First-principles data

W3NbS3Se5 (space group P3m1) was studied in PBEsol+DMFT, where its linear specific heat coefficient γ equals 8.10 mJ/(mol K²).

Si7C5 (space group P31m) was studied in r2SCAN, where its orientation-averaged linear thermal expansion coefficient αL(300 K) equals 2.599 ×10⁻⁶ K⁻¹, its thermodynamic Grüneisen parameter γth at room temperature equals 0.692, its constant-pressure heat capacity (Cp) at room temperature equals 180.0 J/(mol K) and its entropy at 298.15 K equals 122.5 J/(mol K).